As1 Ge1 Sb1 Se5 (Pna2₁, #33)
functional: r2SCAN+rVV10
unit cell volume (32 atoms): 850.9 Å³